DFT results

## TiSi2(010) (Fddd) deposited on CaMg2As2(10-11), coincidence cell 2
r2SCAN+rVV10 results
remark: this method failed a lab check: work of separation
ideal work of separation: 0.988 J/m2

## Ni2PaO6 [C2/m]
HSE06 results
maximum absolute site-projected moment within Ni spheres: 0.69 μB
maximum absolute site-projected moment within O spheres: 0.13 μB

## A-type lanthanum(III) oxide, Sr_La–Sr_La complex
HSE06 results
pairing energy (positive means attraction) for Sr_La′ + Sr_La′ ⇌ (Sr_La–Sr_La)′′: -0.09 eV

## AgCuF4 [C2/c]
r2SCAN results
elastic shear modulus: 19.3 GPa
E: 52.3 GPa
Poisson ratio: 0.36
mass density: 5.44 g cm⁻³
bulk modulus under hydrostatic loading: 58.5 GPa
A_U: 0.58